{"formula": "ZrBi", "sg": "P4/nmm", "xc": "r2SCAN+rVV10", "distance to the convex hull [meV atom⁻¹]": 54, "cohesion energy [eV atom⁻¹]": 4.72, "density of states at the Fermi level [per eV per atom]": 0.55, "bare linear specific-heat coefficient γb [mJ/(mol K²)]": 2.58, "density ρ [g/cm3]": 9.82, "ΔHf (incl. SOC) [eV atom⁻¹]": -0.434}
{"formula": "LaFe2SiC", "sg": "Cmcm", "xc": "r2SCAN meta-GGA", "distance to the convex hull [meV atom⁻¹]": 82, "cohesion energy [eV atom⁻¹]": 5.40, "density of states at the Fermi level [per eV per atom]": 0.39, "bare linear specific-heat coefficient γb [mJ/(mol K²)]": 4.60, "density ρ [g/cm3]": 6.40}
{"formula": "Ce2Rh6P", "sg": "Fm-3m", "xc": "r2SCAN meta-GGA", "distance to the convex hull [meV atom⁻¹]": 0.0, "cohesion energy [eV atom⁻¹]": 5.78, "density of states at the Fermi level [per eV per atom]": 0.66, "bare linear specific-heat coefficient γb [mJ/(mol K²)]": 13.86, "density ρ [g/cm3]": 10.38}
{"formula": "Ba2Ir2In", "sg": "Immm", "xc": "r2SCAN meta-GGA", "distance to the convex hull [meV atom⁻¹]": 116, "cohesion energy [eV atom⁻¹]": 4.48, "density of states at the Fermi level [per eV per atom]": 0.45, "bare linear specific-heat coefficient γb [mJ/(mol K²)]": 5.35, "density ρ [g/cm3]": 9.51, "ΔHf (incl. SOC) [eV atom⁻¹]": -0.319}
{"formula": "NbSb", "sg": "Cmcm", "xc": "r2SCAN meta-GGA", "distance to the convex hull [meV atom⁻¹]": 69, "cohesion energy [eV atom⁻¹]": 4.77, "density of states at the Fermi level [per eV per atom]": 0.44, "bare linear specific-heat coefficient γb [mJ/(mol K²)]": 2.08, "density ρ [g/cm3]": 8.65, "ΔHf (incl. SOC) [eV atom⁻¹]": -0.285}
{"formula": "Y5Pt3", "sg": "P6_3/mcm", "xc": "r2SCAN meta-GGA", "distance to the convex hull [meV atom⁻¹]": 41, "cohesion energy [eV atom⁻¹]": 5.75, "density of states at the Fermi level [per eV per atom]": 0.90, "bare linear specific-heat coefficient γb [mJ/(mol K²)]": 16.88, "density ρ [g/cm3]": 8.94, "ΔHf (incl. SOC) [eV atom⁻¹]": -1.035}
{"formula": "LaPd8Pt4", "sg": "I4/mmm", "xc": "r2SCAN meta-GGA", "distance to the convex hull [meV atom⁻¹]": 35, "cohesion energy [eV atom⁻¹]": 4.91, "density of states at the Fermi level [per eV per atom]": 1.04, "bare linear specific-heat coefficient γb [mJ/(mol K²)]": 31.7, "density ρ [g/cm3]": 13.48, "ΔHf (incl. SOC) [eV atom⁻¹]": -0.337}
{"formula": "Ag3Al4", "sg": "Imm2", "xc": "r2SCAN meta-GGA", "distance to the convex hull [meV atom⁻¹]": 46, "cohesion energy [eV atom⁻¹]": 3.27, "density of states at the Fermi level [per eV per atom]": 0.35, "bare linear specific-heat coefficient γb [mJ/(mol K²)]": 5.67, "density ρ [g/cm3]": 6.25}
{"formula": "YPt2CuAl", "sg": "I-4m2", "xc": "r2SCAN meta-GGA", "distance to the convex hull [meV atom⁻¹]": 86, "cohesion energy [eV atom⁻¹]": 5.53, "density of states at the Fermi level [per eV per atom]": 0.40, "bare linear specific-heat coefficient γb [mJ/(mol K²)]": 4.75, "density ρ [g/cm3]": 10.68, "ΔHf (incl. SOC) [eV atom⁻¹]": -0.916}
{"formula": "PdPtAuSn", "sg": "F-43m", "xc": "r2SCAN meta-GGA", "distance to the convex hull [meV atom⁻¹]": 98, "cohesion energy [eV atom⁻¹]": 4.41, "density of states at the Fermi level [per eV per atom]": 0.37, "bare linear specific-heat coefficient γb [mJ/(mol K²)]": 3.48, "density ρ [g/cm3]": 15.11, "ΔHf (incl. SOC) [eV atom⁻¹]": -0.275}
{"formula": "ErCoC2", "sg": "Amm2", "xc": "r2SCAN meta-GGA", "distance to the convex hull [meV atom⁻¹]": 0.0, "density of states at the Fermi level [per eV per atom]": 0.35, "bare linear specific-heat coefficient γb [mJ/(mol K²)]": 3.32, "density ρ [g/cm3]": 8.98}
{"formula": "BaIn5", "sg": "P6/mmm", "xc": "r2SCAN meta-GGA", "distance to the convex hull [meV atom⁻¹]": 79, "cohesion energy [eV atom⁻¹]": 2.69, "density of states at the Fermi level [per eV per atom]": 0.52, "bare linear specific-heat coefficient γb [mJ/(mol K²)]": 7.32, "density ρ [g/cm3]": 6.65}
{"formula": "Au3In", "sg": "I4/mmm", "xc": "r2SCAN meta-GGA", "distance to the convex hull [meV atom⁻¹]": 9, "cohesion energy [eV atom⁻¹]": 3.30, "density of states at the Fermi level [per eV per atom]": 0.29, "bare linear specific-heat coefficient γb [mJ/(mol K²)]": 2.68, "density ρ [g/cm3]": 15.95, "ΔHf (incl. SOC) [eV atom⁻¹]": -0.132}
{"formula": "SrVRuAs2", "sg": "I-4m2", "xc": "r2SCAN meta-GGA", "distance to the convex hull [meV atom⁻¹]": 57, "cohesion energy [eV atom⁻¹]": 4.47, "density of states at the Fermi level [per eV per atom]": 0.35, "bare linear specific-heat coefficient γb [mJ/(mol K²)]": 4.15, "density ρ [g/cm3]": 6.37}
{"formula": "Hf3Pt3Zn2", "sg": "P6_3/mcm", "xc": "r2SCAN meta-GGA", "distance to the convex hull [meV atom⁻¹]": 62, "cohesion energy [eV atom⁻¹]": 5.81, "density of states at the Fermi level [per eV per atom]": 0.59, "bare linear specific-heat coefficient γb [mJ/(mol K²)]": 11.20, "density ρ [g/cm3]": 14.85, "ΔHf (incl. SOC) [eV atom⁻¹]": -0.921}
{"formula": "Hf3GeB", "sg": "Cmcm", "xc": "r2SCAN meta-GGA", "distance to the convex hull [meV atom⁻¹]": 69, "cohesion energy [eV atom⁻¹]": 6.51, "density of states at the Fermi level [per eV per atom]": 0.49, "bare linear specific-heat coefficient γb [mJ/(mol K²)]": 5.75, "density ρ [g/cm3]": 11.77, "ΔHf (incl. SOC) [eV atom⁻¹]": -0.686}
{"formula": "Ba4Sr4Cu7CoO24", "sg": "Cm", "xc": "r2SCAN meta-GGA", "distance to the convex hull [meV atom⁻¹]": 162, "cohesion energy [eV atom⁻¹]": 4.43, "density of states at the Fermi level [per eV per atom]": 0.52, "bare linear specific-heat coefficient γb [mJ/(mol K²)]": 48.8, "density ρ [g/cm3]": 6.29}
{"formula": "NbSi", "sg": "P2_13", "xc": "r2SCAN meta-GGA", "distance to the convex hull [meV atom⁻¹]": 177, "cohesion energy [eV atom⁻¹]": 6.02, "density of states at the Fermi level [per eV per atom]": 0.41, "bare linear specific-heat coefficient γb [mJ/(mol K²)]": 1.92, "density ρ [g/cm3]": 6.26}
{"formula": "CaLa2Ir", "sg": "R3m", "xc": "r2SCAN meta-GGA", "distance to the convex hull [meV atom⁻¹]": 26, "cohesion energy [eV atom⁻¹]": 4.75, "density of states at the Fermi level [per eV per atom]": 0.91, "bare linear specific-heat coefficient γb [mJ/(mol K²)]": 8.60, "density ρ [g/cm3]": 5.59, "ΔHf (incl. SOC) [eV atom⁻¹]": -0.465}
{"formula": "La2CrB10", "sg": "Pbam", "xc": "r2SCAN meta-GGA", "distance to the convex hull [meV atom⁻¹]": 35, "cohesion energy [eV atom⁻¹]": 6.19, "density of states at the Fermi level [per eV per atom]": 0.16, "bare linear specific-heat coefficient γb [mJ/(mol K²)]": 5.1, "density ρ [g/cm3]": 5.16}
{"formula": "Sr4RhAg", "sg": "C2/c", "xc": "r2SCAN meta-GGA", "distance to the convex hull [meV atom⁻¹]": 16, "cohesion energy [eV atom⁻¹]": 2.79, "density of states at the Fermi level [per eV per atom]": 0.58, "bare linear specific-heat coefficient γb [mJ/(mol K²)]": 8.22, "density ρ [g/cm3]": 4.38}
{"formula": "Nd2BC", "sg": "C2/m", "xc": "r2SCAN+rVV10", "distance to the convex hull [meV atom⁻¹]": 0.0, "density of states at the Fermi level [per eV per atom]": 0.54, "bare linear specific-heat coefficient γb [mJ/(mol K²)]": 5.08, "density ρ [g/cm3]": 5.96}
{"formula": "Rh3Ir5", "sg": "Pmm2", "xc": "r2SCAN meta-GGA", "distance to the convex hull [meV atom⁻¹]": 11, "cohesion energy [eV atom⁻¹]": 6.51, "density of states at the Fermi level [per eV per atom]": 0.99, "bare linear specific-heat coefficient γb [mJ/(mol K²)]": 18.72, "density ρ [g/cm3]": 18.8, "ΔHf (incl. SOC) [eV atom⁻¹]": -0.025}
{"formula": "VFe2Co", "sg": "F-43m", "xc": "r2SCAN meta-GGA", "distance to the convex hull [meV atom⁻¹]": 70, "cohesion energy [eV atom⁻¹]": 4.78, "density of states at the Fermi level [per eV per atom]": 0.55, "bare linear specific-heat coefficient γb [mJ/(mol K²)]": 5.24, "density ρ [g/cm3]": 7.81}
{"formula": "Sc7Al", "sg": "Fm-3m", "xc": "r2SCAN meta-GGA", "distance to the convex hull [meV atom⁻¹]": 110, "cohesion energy [eV atom⁻¹]": 4.01, "density of states at the Fermi level [per eV per atom]": 0.85, "bare linear specific-heat coefficient γb [mJ/(mol K²)]": 16.00, "density ρ [g/cm3]": 3.02}
{"formula": "Ni6Pd2N", "sg": "Fm-3m", "xc": "r2SCAN meta-GGA", "distance to the convex hull [meV atom⁻¹]": 61, "cohesion energy [eV atom⁻¹]": 4.49, "density of states at the Fermi level [per eV per atom]": 1.21, "bare linear specific-heat coefficient γb [mJ/(mol K²)]": 25.65, "density ρ [g/cm3]": 9.63}
{"formula": "Hf3Mn2Fe", "sg": "P4/mmm", "xc": "r2SCAN meta-GGA", "distance to the convex hull [meV atom⁻¹]": 113, "cohesion energy [eV atom⁻¹]": 5.08, "density of states at the Fermi level [per eV per atom]": 0.76, "bare linear specific-heat coefficient γb [mJ/(mol K²)]": 10.68, "density ρ [g/cm3]": 11.68, "ΔHf (incl. SOC) [eV atom⁻¹]": -0.058}
{"formula": "Sr2In3Ge", "sg": "Cm", "xc": "r2SCAN meta-GGA", "distance to the convex hull [meV atom⁻¹]": 76, "cohesion energy [eV atom⁻¹]": 2.98, "density of states at the Fermi level [per eV per atom]": 0.37, "bare linear specific-heat coefficient γb [mJ/(mol K²)]": 5.16, "density ρ [g/cm3]": 5.74}
{"formula": "YScPdAg", "sg": "P4mm", "xc": "r2SCAN meta-GGA", "distance to the convex hull [meV atom⁻¹]": 33, "cohesion energy [eV atom⁻¹]": 4.36, "density of states at the Fermi level [per eV per atom]": 0.77, "bare linear specific-heat coefficient γb [mJ/(mol K²)]": 7.24, "density ρ [g/cm3]": 6.98}
{"formula": "Mn", "sg": "Im-3m", "xc": "r2SCAN meta-GGA", "distance to the convex hull [meV atom⁻¹]": 0.0, "cohesion energy [eV atom⁻¹]": 3.23, "density of states at the Fermi level [per eV per atom]": 0.71, "bare linear specific-heat coefficient γb [mJ/(mol K²)]": 1.66, "density ρ [g/cm3]": 6.10, "expt.": "density 6.28 g/cm³ (δ); Mn (I-43m): cohesive energy 280.7 kJ/mol (298 K); Mn (α, I-43m): Sommerfeld coefficient 13.8 mJ/(mol K²)"}
{"formula": "Cu5Zn2Ge", "sg": "I4/mmm", "xc": "r2SCAN meta-GGA", "distance to the convex hull [meV atom⁻¹]": 38, "cohesion energy [eV atom⁻¹]": 3.32, "density of states at the Fermi level [per eV per atom]": 0.24, "bare linear specific-heat coefficient γb [mJ/(mol K²)]": 4.56, "density ρ [g/cm3]": 8.72}
{"formula": "Sr3CaLa2Te6", "sg": "C2/m", "xc": "r2SCAN+rVV10", "distance to the convex hull [meV atom⁻¹]": 37, "cohesion energy [eV atom⁻¹]": 4.55, "density of states at the Fermi level [per eV per atom]": 0.43, "bare linear specific-heat coefficient γb [mJ/(mol K²)]": 12.2, "density ρ [g/cm3]": 5.35, "ΔHf (incl. SOC) [eV atom⁻¹]": -1.911}